DFT results

Q: What does DFT-HSE06 give for IrNiRu2Cu2 (space group C2/m)?
A: The formation energy is 0.22 eV atom⁻¹.

Task: estimate the DFT-r2SCAN result for the ZrWGe4(10-13) surface (space group P6_422).
Answer: surface formation energy 1.27 J/m2

Task: estimate the r2SCAN+U result for BiMn(BO3)2 (space group P-1).
Answer: Pugh ratio (K/G) 2.39, longitudinal sound velocity vL 6.28 km/s, transverse elastic wave velocity vt 3.25 km/s, average sound velocity 3.64 km/s, Debye temperature (ΘD) 489 K and κ_min 1.4 W/m·K

Task: estimate the DFT-r2SCAN result for amorphous hafnium lutetium oxide (Hf0.62Lu0.38O1.81) (remark: a learned potential made the glass).
Answer: ε(0) 17.2

Q: What does DFT-r2SCAN give for Mn2Ni3Si (space group P6_3/mmc)?
A: The largest sphere-integrated spin magnetic moment is 3.88 μ_B and the energy of the lowest competing magnetic order relative to the lowest altermagnetic order is -75 meV per magnetic atom.

Task: estimate the r2SCAN+U result for glaucochroite (CaMnSiO4).
Answer: V/N 12.8 Å³/atom

Task: estimate the DFT-r2SCAN result for the C14 Laves phase ZrTc2(10-11) surface.
Answer: work function φ 3.46 eV

Task: estimate the r2SCAN+rVV10 result for RbCuPtSe3 (space group P21/m).
Answer: Cu quadrupolar coupling constant CQ (absolute value) 9.71 MHz and highest ν_NQR(Cu) 5.38 MHz

Q: What does r2SCAN+U give for SrMnGe2O6 (space group C2/c)?
A: The phonon free energy Fph(50 K) is 67 meV per atom, the phonon free energy Fph(100 K) is 65 meV per atom, the phonon free energy Fph(200 K) is 55 meV per atom, the phonon free energy Fph(298 K) is 38 meV per atom, the phonon free energy Fph(600 K) is -51 meV per atom and the phonon free energy Fph(1000 K) is -225 meV per atom.

Q: What does r2SCAN+rVV10 shifted to the HSE06 gap give for Rb2LaNpS4 (space group P2/m)?
A: The zero-frequency electronic refractive index is 2.21, the ε∞ is 4.88, the n at 589 nm is 2.55, the optical anisotropy Δn in the long-wavelength limit is 0.220, the birefringence at 589 nm is 0.660 and the photon energy hν at the 1 per micron onset of direct absorption is 2.05 eV.

Q: What does r2SCAN+SOC give for electrons as charge carriers in Sr2TeF2 (space group I4/mmm)?
A: The highest power factor normalised by the relaxation time at 300 K is 12 ×10¹⁰ W/(m K² s), the highest power factor normalised by the relaxation time at 600 K is 26 ×10¹⁰ W/(m K² s) and the highest power factor normalised by the relaxation time at 900 K is 41 ×10¹⁰ W/(m K² s).

Q: What does DFT-HSE06 give for KTlGa2Cl8 (space group R-3)?
A: The theoretical band gap Eg is 6.16 eV.